DFT results

Sr3Ge2As4 in P2_1/c by r2SCAN+rVV10 shifted to the HSE06 gap => computed onset above band gap 0.27 eV, onset of direct absorption at 10 per μm 1.96 eV, direct absorption at 589 nm 16 per μm, efficiency of an ideal solar cell 0.5 μm thick by direct absorption 24.5 %
Ca2Mn2N3 in C2/m by r2SCAN => shear modulus 64 GPa, Young's modulus 160 GPa
Pnnm Pd2B(110) on R-3m MoB2(01-12) by r2SCAN+rVV10 => work of separation 4.07 J/m², shortest distance across 2.18 Å, contact potential 0.07 eV
alpha-titanium nitride iodide in Pmmn, I_N center, atomic chemical potentials pinned by the products of host decomposition by r2SCAN+rVV10 with HSE06 band edges (remark: further charges may be stable) => formation energy with Fermi level at valence band top (charge +2) 2.81 eV
BaSrCu4O8 in Cmmm, temperature: 300 by r2SCAN => lattice thermal conductivity in its best direction at 300 K by the Boltzmann equation in r2SCAN 27.02 W/(m K), mean lattice thermal conductivity with one isotope of each element at 300 K by the Boltzmann equation in r2SCAN 11.73 W/(m K), share of the heat-carrying phonons' scattering that is by four-phonon collisions at 300 K by the Boltzmann equation in r2SCAN 10.4 %, free path beyond which half of the heat is carried at 300 K by the Boltzmann equation in r2SCAN 15.7 nm, lattice thermal conductivity along a at 300 K by the Boltzmann equation in r2SCAN 27.02 W/(m K), lattice thermal conductivity along b at 300 K by the Boltzmann equation in r2SCAN 4.59 W/(m K)
La2Ni2Ga3Sn in Cmmm by r2SCAN => computed band gap with spin-orbit coupling 0.00 eV
Ca2Rh2In in Immm by r2SCAN => interband ε2 (0.5 eV) 35, interband ε2 (0.75 eV) 31, interband ε2 (1 eV) 22, interband ε2 (1.25 eV) 25, interband ε2 (1.5 eV) 19, interband ε2 (2 eV) 13
CsCdZn3Ga3Al2Te3Se9 in P1 by r2SCAN+rVV10 => formation energy -0.83 eV/atom
Na5AuAs2 in R-3m by evGW0@PBEsol => computed band gap 0.94 eV
Pm2O3 (promethium oxide) in Ia-3, 300 K by r2SCAN => frequency below which heat is carried (50%) 45 cm-1, frequency below which heat is carried (90%) 107 cm-1
P-6m2 MoP(10-10) on Fm-3m NbN(100) by r2SCAN+rVV10 => work of separation 3.27 J/m², shortest distance across 2.50 Å, contact potential 2.11 eV
Sc2Pt4GaSi3 in P-4m2 by r2SCAN => interband ε2 (0.5 eV) 57, interband ε2 (0.75 eV) 24, interband ε2 (1 eV) 23, interband ε2 (1.25 eV) 19, interband ε2 (1.5 eV) 18, interband ε2 (2 eV) 14